Calculated properties

formula; symmetry; functional; result
monoclinic Rb2ZnSb2; C2/m, No. 12; r2SCAN+rVV10; "energy above hull 105 meV/atom; cohesive energy 2.20 eV/atom; states at Fermi level 0.06 per eV per atom; unenhanced Sommerfeld coefficient 0.70 mJ/(mol K²); density 4.82 g/cm³; formation energy with spin-orbit coupling -0.420 eV/atom"
monoclinic Ag3PdF6; P21/c, No. 14; r²SCAN; "isochoric heat capacity (50 K) 84 J/(mol K); isochoric heat capacity (100 K) 150 J/(mol K); isochoric heat capacity (200 K) 207 J/(mol K); isochoric heat capacity (298 K) 228 J/(mol K); isochoric heat capacity (600 K) 243 J/(mol K); isochoric heat capacity (1000 K) 247 J/(mol K)"
tetragonal Sr2ZnBi5; I4mm, No. 107; r2SCAN+rVV10; "energy above hull 124 meV/atom; cohesive energy 2.72 eV/atom; states at Fermi level 0.52 per eV per atom; unenhanced Sommerfeld coefficient 9.76 mJ/(mol K²); density 8.61 g/cm³; formation energy with spin-orbit coupling -0.427 eV/atom"
hexagonal Tb2Co2I; P63/mmc, No. 194; r²SCAN; "vibrational entropy (50 K) 32.5 J/(mol K); vibrational entropy (100 K) 87.0 J/(mol K); vibrational entropy (200 K) 161.0 J/(mol K); vibrational entropy (298 K) 208.5 J/(mol K); vibrational entropy (600 K) 294.0 J/(mol K); vibrational entropy (1000 K) 357.0 J/(mol K)"
ZrTaAl6; P4/mmm; r²SCAN; "energy above hull 16 meV/atom; cohesive energy 4.83 eV/atom; states at Fermi level 0.20 per eV per atom; unenhanced Sommerfeld coefficient 3.76 mJ/(mol K²); density 5.45 g/cm³; formation energy with spin-orbit coupling -0.429 eV/atom"
trigonal NaMn(SCN)3·3H2O; P-3, No. 147; r2SCAN+rVV10; "vibrational entropy (50 K) 44 J/(mol K); vibrational entropy (100 K) 130 J/(mol K); vibrational entropy (200 K) 284 J/(mol K); vibrational entropy (298 K) 404 J/(mol K); vibrational entropy (600 K) 654 J/(mol K); vibrational entropy (1000 K) 862 J/(mol K)"
FeCoB2; I-4m2; r2SCAN, quasi-harmonic to first order, at constant pressure, with the electrons' part, if any; heat capacity at constant pressure at 300 K by r2SCAN 73.2 J/(mol K)
NbCoGa; R3m; r²SCAN; "energy above hull 111 meV/atom; cohesive energy 4.93 eV/atom; states at Fermi level 0.25 per eV per atom; unenhanced Sommerfeld coefficient 1.77 mJ/(mol K²); density 8.35 g/cm³"